Calculated properties

compound; space group; case; theory; remark; result; experiment
AlAs; -; Zn migration by the interstitial mechanism, zinc-blende, charge +2; r2SCAN; -; three-dimensional diffusion barrier 0.59 eV; -
monoclinic MgSnO₄H₂; C2/m; -; HSE06; -; computed bandgap 4.84 eV; -
γ-Y₂Si₂O₇; -; Zr-for-Y substitution, in the growth that favours it most; r2SCAN with HSE06 band edges; -; formation energy with the Fermi level at midgap -0.35 eV; -
tetragonal NbTaO₄; I4₁; -; r2SCAN; -; volume 11.7 Å³ per atom; -
tetragonal MoO₂(100)/rhombohedral As(0001) stack, lattice match 2; -; -; r2SCAN+rVV10; -; "work of separation W_sep 0.337 J/m²; minimum distance across the interface d_min 2.87 Å; work function of MoO₂ minus that of As 1.68 eV"; -
trigonal ZrCaTeO₆; P312; -; r2SCAN; -; electron effective mass m* 0.60 m0; -
orthorhombic WBa₂O₅; Pnma; -; r2SCAN; -; "Ba RMS displacement per axis at 298 K 0.092 Å; W RMS displacement per axis at 298 K 0.069 Å; O RMS displacement per axis at 298 K 0.104 Å"; -
cubic InTa₆Sb; Pm3̄; -; r2SCAN; -; "Ta 5d orbital occupancy per atom 4.1; occupied Ta 5d band center relative to the Fermi level -1.88 eV; In 5s orbital occupancy per atom 1.0; occupied In 5s band center relative to the Fermi level -6.87 eV; In 5p orbital occupancy per atom 2.6; occupied In 5p band center relative to the Fermi level -2.89 eV"; -
RbCaMnCl5; C2/c; -; r2SCAN+U+rVV10; -; "hole effective mass mh* at 7° from [100] 1.6 m0; effective mass of holes in the b direction 4.0 m0; hole effective mass at 7° from the c* axis 4.0 m0"; -
orthorhombic AlGaHf; Cmmm; -; r2SCAN; -; "free-carrier plasma frequency 4.21 eV; vF,rms 6.59 ×10⁵ m/s; product of resistivity and mean free path 19.3 ×10⁻¹⁶ Ω m²; plasma frequency along the direction where it is lowest 3.43 eV; maximum plasma frequency 4.61 eV; product of bulk resistivity and mean free path (ρ0λ) along the optimal axis 15.5 ×10⁻¹⁶ Ω m²"; -
monoclinic V₂Se₉(110)/cubic ZnSe(110) stack; -; -; r2SCAN+rVV10; -; "work of separation W_sep 0.291 J/m²; minimum distance across the interface d_min 2.44 Å; potential step due to the interface dipole -0.412 eV"; -
monoclinic U₂PaLi₃S₆; C2/m; -; r2SCAN; -; "Pa spin moment magnitude (with SOC) 0.98 Bohr magnetons; U spin moment magnitude (with SOC) 2.33 Bohr magnetons"; -
monoclinic RbCdI₃·H₂O; Cc; -; r2SCAN+rVV10; -; "K/μ 2.74; speed of longitudinal sound waves 2.14 km/s; shear-wave speed cs 1.06 km/s; average speed of sound 1.19 km/s; θD 115 K; lower limit of lattice thermal conductivity 0.25 W/(m·K)"; -
trigonal As₂Se₃; P3̄m1; -; MACE-MPA-0+D3(BJ) (machine-learned potential); -; "G_VRH 22.96 GPa; isotropic Young's modulus in the Voigt–Reuss–Hill (VRH) scheme 59.68 GPa; elastic stiffness constant C11 90.04 GPa; elastic stiffness constant C12 35.24 GPa; elastic stiffness constant C13 33.78 GPa; elastic stiffness constant C33 66.41 GPa"; "As2Se3 (amorphous): shear modulus = 7 GPa; As2Se3 (amorphous, glass): Young's modulus = 18.3 GPa"
hexagonal Rb₃As; P6₃/mmc; positive charge carriers (holes); r2SCAN with spin–orbit coupling; The undoped crystal's own electrons and holes change the coefficient by 10 μV/K or more up to 10¹⁹ per cm³ at 300 K, up to 10²⁰ at 600 K and up to 10²¹ at 900 K, and the second set's often at heavier doping and lower temperature too. Those values, of which some even have their sign reversed, hang on the gap, and on giving electrons and holes the same relaxation time. r2SCAN usually makes a gap too narrow. HSE06 gives these bands a gap of 0.39 eV; "Seebeck coefficient α for a doping density of 1e+18/cm³ at 600 K -146 μV K⁻¹; Seebeck coefficient α for a doping density of 1e+19/cm³ at 600 K -133 μV K⁻¹; Seebeck coefficient α for a doping density of 1e+20/cm³ at 600 K 208 μV K⁻¹; Seebeck coefficient α for a doping density of 1e+21/cm³ at 600 K 185 μV K⁻¹"; -
rutile VO2; P42/mnm; Si substituting for O, 1 in 16; HSE06; -; "total magnetization of the cell 12 Bohr magnetons; largest atomic spin magnetic moment 1.832 Bohr magnetons"; -